DFT results

## CdSn3Se4 in R-3m, No. 166, R3m ordering, 25% unlike pairs
HSE06 hybrid DFT results
remark: doubtful: it includes the strain energy of another functional's geometry
energy relative to the ordered R-3m structure: -0.010 meV atom⁻¹